Calculated properties

zinc-blende CdTe (F-43m), Y on Cd's site, in the growth that favours it most; r²SCAN+rVV10 with HSE06 band edges (remark: further charges may be stable); defect formation energy at mid-gap: 0.79 eV